Simulation summary

## SrNi2In2 (110) (C2/m), slab thickness = 11.4 Å
PBEsol+DMFT results
largest lasting moment of a d shell in the paramagnet: 0.098 μB
largest instantaneous moment of a d shell: 0.958 μB
mass enhancement of the quasiparticles: 1.289

## stannite-type Cu2CoSnSe4
PBEsol+DMFT results
largest lasting moment of a d shell in the paramagnet: 2.828 μB
largest instantaneous moment of a d shell: 2.876 μB

## Mn3PbGe2 (P6/mmm)
PBEsol+DMFT results
largest lasting moment of a d shell in the paramagnet: 1.962 μB
largest instantaneous moment of a d shell: 2.615 μB

## ZrCrGe (10-10) (P-62m), slab thickness = 11.7 Å
PBEsol+DMFT results
largest lasting moment of a d shell in the paramagnet: 3.526 μB
largest instantaneous moment of a d shell: 3.774 μB

## Ba3Nb2TiO9 (P-3m1), at 20 GPa
PBEsol+DMFT results
largest lasting moment of a d shell in the paramagnet: 0.185 μB
largest instantaneous moment of a d shell: 1.453 μB
mass enhancement of the quasiparticles: 1.199

## WRu5Si4 (P4/mmm)
PBEsol+DMFT results
largest lasting moment of a d shell in the paramagnet: 0.060 μB
largest instantaneous moment of a d shell: 1.445 μB
mass enhancement of the quasiparticles: 1.063

## Li5MnPt6 (Immm), in the Mg5MnPt6 lattice
PBEsol+DMFT results
largest lasting moment of a d shell in the paramagnet: 4.039 μB
largest instantaneous moment of a d shell: 4.137 μB

## Cs2VF4 (I4/mmm)
PBEsol+DMFT results
remark: not the ground state
largest lasting moment of a d shell in the paramagnet: 2.967 μB
largest instantaneous moment of a d shell: 3.001 μB